At the r2SCAN, quasi-harmonic to first order, at constant pressure, with the electrons' part, if any level, B1 C2 Ta3 in Cmcm, no. 63 shows a heat capacity at constant pressure at 300 K (r2SCAN) of 111.6 J/(mol K).